{"compound": "Ba2ZnN2", "space_group": "#139", "method": "r2SCAN+rVV10", "mass density [g/cm^3]": 5.52, "formation energy with respect to competing phases [meV atom⁻¹]": -68, "E_coh [eV/atom]": 3.81}
{"compound": "IrRhAl2", "space_group": "P4/mmm", "method": "DFT-PBE", "compression modulus [GPa]": 213}
{"compound": "Li4Mn5O9", "space_group": "#12", "method": "r2SCAN+U", "remark": "the magnetic order is undecided", "highest magnetic moment on any atom [μB]": 4.04, "saturation magnetisation μ_0M_s [T]": 1.48, "absolute value of the spin polarization at E_F [%]": 100, "energy of the lowest non-ferromagnetic order relative to the ferromagnetic state [meV per magnetic atom]": 3}
{"compound": "TaTeI", "space_group": "#160", "method": "DFT-r2SCAN", "cell volume per atom [Å^3/atom]": 28.9}
{"compound": "TiCuIn2", "space_group": "#123", "method": "DFT-PBE", "cell volume per atom [Å^3/atom]": 18.3}
{"compound": "α-LiAlO2", "method": "DFT-r2SCAN", "static ε_r": 11.0}
{"compound": "KSrBi2O6", "space_group": "#121", "method": "DFT-r2SCAN", "mass density [g/cm^3]": 7.09, "formation energy with respect to competing phases [meV atom⁻¹]": 16, "E_coh [eV/atom]": 4.06, "electronic density of states at the Fermi level N(E_F) [per eV per atom]": 0.09}
{"compound": "Cs2PoBr6", "space_group": "#225", "method": "DFT-HSE06", "theoretical minimum direct band gap [eV]": 3.44}
{"compound": "B2 ScMg", "space_group": "Pm-3m", "method": "DFT-r2SCAN", "cell volume per atom [Å^3/atom]": 23.2}
{"compound": "SrSeO3", "space_group": "#11", "method": "DFT-r2SCAN", "mass density [g/cm^3]": 4.65, "formation energy with respect to competing phases [meV atom⁻¹]": -129, "E_coh [eV/atom]": 4.62}
{"compound": "Ba3SiO5", "space_group": "#215", "method": "DFT-HSE06", "theoretical band gap [eV]": 4.43}
{"compound": "K5As2O4(N3)3", "space_group": "Cm", "method": "r2SCAN+rVV10", "mass density [g/cm^3]": 2.53, "formation energy with respect to competing phases [meV atom⁻¹]": 142, "E_coh [eV/atom]": 4.02}